Calculated properties

crystal  symmetry  method  ξ0 (clean limit, r2SCAN + any SOC correction) [nm]  product λ⟨ω²⟩ of EPC constant and mean square phonon frequency in r2SCAN, with any SOC correction [meV²]  logarithmic average phonon frequency ω_log [meV]
NbPtSi  Pnma  Eliashberg theory (on r²SCAN's linear response, with PBEsol's spin-orbit correction)  48  225  12.8